DFT results

When orthorhombic GeTeSe (space group No. 71) is calculated with r2SCAN + spin-orbit coupling (remark: The undoped crystal's own electrons and holes change the coefficient by 10 μV/K or more up to 10²¹ per cm³ at 300 K, up to 10²¹ at 600 K and up to 10²¹ at 900 K, and the second set's often at heavier doping and lower temperature too. Those values hang on the overlap, and on giving electrons and holes the same relaxation time. r2SCAN can close a real gap), the thermoelectric power of the undoped crystal at 300 K with density-of-states scattering is 8 μV/K, the thermoelectric power of the undoped crystal at 600 K with density-of-states scattering is 22 μV/K and the thermoelectric power of the undoped crystal at 900 K with density-of-states scattering is 26 μV/K.
We ran r2SCAN, against HSE06's band edges on the aluminum interstitial (Alᵢ) in orthorhombic Cu₂MgSiS₄ (space group No. 31) and found that its donor level below the CBM is 1.34 eV, its energy of the defect's acceptor level (E_VBM = 0) is 2.01 eV and its depth of the defect's deepest level from the nearer band edge is 1.34 eV.
We ran r2SCAN+DMFT at 600 K, paramagnetic, with an assumed rate for phonons on rhombohedral Ni₁₃O₁₄ (space group No. 148) (double counting: following, bands: r2scan, kelvin: 600) and found that its DMFT resistivity at 600 K is 354 uOhm cm and its S (DMFT, 600 K) is 57 μV/K.
We ran r2SCANh on monoclinic LiNb₃O₈ (space group No. 14) and found that its net magnetic moment μ is 0.00 μB per atom.
We ran r²SCAN on orthorhombic Ti₅FeCo₆ (space group No. 71) and found that its elastic modulus c44 is 101 GPa, its elastic modulus c55 is 86.9 GPa and its elastic modulus c66 is 102 GPa.
We ran r2SCAN+D3(BJ) on monoclinic SrBi₂O₄ (space group No. 12) and found that its frequency of the lowest Γ-point optical mode (negative values denote imaginary frequencies) is 35.16 cm-1.
We ran r²SCAN on orthorhombic SrSnO₃ (space group No. 74) and found that its E above hull is 0.0 meV/atom, its E_coh is 5.19 eV per atom, its mass density is 6.37 g/cm3 and its formation energy E_f calculated with spin–orbit coupling (SOC) is -2.473 eV per atom. Experimentally, SrSnO3 (perovskite, Pnma) has a density of 6.434 g/cm³ (from unit-cell volume).
When trigonal HgBiAs (space group No. 156) is calculated with r2SCAN+rVV10, the V/N is 27.4 Å^3/atom.
When trigonal NaTlZrCl₆ (space group No. 163) is calculated with r2SCAN+rVV10, the me* (DOS) is 3.3 m₀, the effective conduction band density of states (300 K) is 1.5e+20 cm⁻³, the ΔE to next CB is 0.10 eV, the hole effective mass is 0.86 m₀, the hole density-of-states effective mass is 0.83 m₀ and the effective valence band density of states (300 K) is 1.9e+19 cm⁻³.
When LuMgAu2 (space group Fm-3m) is calculated with r²SCAN, the plasma energy is 7.36 eV, the root-mean-square Fermi velocity is 9.77 ×10⁵ m/s and the ρ0 × λ is 9.13 ×10⁻¹⁶ Ω m².
When a mercury-on-sulfur antisite defect (Hg_{S}) in orthorhombic MgHg₂S₃ (space group No. 36) is calculated with DD-RSH-CAM, the trap level Et − Ev (2+/+) is 2.13 eV, the trap depth Ec − Et (2+/+) is 0.08 eV, the trap level Et − Ev (+/0) is 2.13 eV and the trap depth Ec − Et (+/0) is 0.08 eV.
We ran r²SCAN on the (010) surface of BaPdO3 (space group C2/m) (11.3 Å film) and found that its surface IP is 5.03 eV.
When YPt2Au3 (space group Imm2) is calculated with HSE, the theoretical E_gap is 0.00 eV.
When Ga vacancy in NaLaGa4S8 (space group Fddd) (site 32h at 0.09 0.3 0.25, in the growth that favours it most) is calculated with r2SCAN with HSE06 band edges (remark: further charges may be stable), the formation energy at the VBM for charge state -3 is 7.87 eV.
When rhombohedral Zr₂Ti₅C₃N₄ (space group No. 160) is calculated with r²SCAN, the V/N is 10.6 Å^3/atom.
When cubic HfAuGa (space group No. 216) is calculated with r²SCAN, the mass density is 12.32 g/cm3, the signed distance to the hull of all other phases (positive above) is 13 meV/atom and the E_coh is 4.80 eV per atom.
When CaNi2GeP (space group I4mm) is calculated with r²SCAN, the nickel 3d occupation number per atom is 8.9, the mean energy of the filled nickel 3d states measured from the Fermi level is -2.21 eV, the germanium 4s occupation number per atom is 1.6, the mean energy of the filled germanium 4s states measured from the Fermi level is -9.18 eV, the germanium 4p occupation number per atom is 3.3 and the mean energy of the filled germanium 4p states measured from the Fermi level is -3.58 eV.
We ran r²SCAN on CsTc(O2)2NCl (space group P212121) and found that its E above hull is 592 meV/atom, its E_coh is 3.87 eV per atom and its mass density is 3.62 g/cm3.
When rhombohedral SrIn₂SnO₆ (space group No. 148) is calculated with r²SCAN, the modulus of elasticity in shear is 50.5 GPa, the Young's modulus is 129 GPa, the Poisson's ratio is 0.28, the mass density is 5.67 g/cm3, the incompressibility K is 88.8 GPa and the elastic anisotropy index Aᵁ is 1.4.
We ran r2SCAN+U on monoclinic V₂P₅O₁₆ (space group No. 13) and found that its vanadium 3d occupation number per atom is 2.9, its mean energy of the filled vanadium 3d states measured from the Fermi level is -3.43 eV, its phosphorus 3p occupation number per atom is 1.0, its mean energy of the filled phosphorus 3p states measured from the Fermi level is -7.14 eV, its oxygen 2p occupation number per atom is 4.8 and its mean energy of the filled oxygen 2p states measured from the Fermi level is -4.85 eV.
When the HoTl(110)/Nb₅Ge₃(110) interface is calculated with r2SCAN+rVV10, the work of separation W_sep is 2.83 J m⁻², the minimum distance across the interface d_min is 2.97 angstrom and the Φ(HoTl) − Φ(Nb₅Ge₃) is -0.02 eV.
When trigonal PtCu₂Al₃ (space group No. 164) is calculated with EAM (force field), the V/N is 13.8 Å^3/atom.
We ran r2SCAN+rVV10 shifted to the HSE06 gap on rhombohedral BaBe₂SnCl₈ (space group No. 148) and found that its static refractive index n(0) is 1.90, its ε∞ is 3.61, its optical constant n at 589 nm is 1.95, its optical birefringence (λ → ∞) is 0.010, its birefringence Δn at 589 nm is 0.010 and its Abbe number Vd is 26.
We ran r²SCAN on tetragonal La₂Y₂Ge₂O (space group No. 139) and found that its magnetic moment at the La site is 0.20 μ_B, its magnetic moment at the Y site is 0.03 μ_B and its magnetic moment at the Ge site is -0.04 μ_B.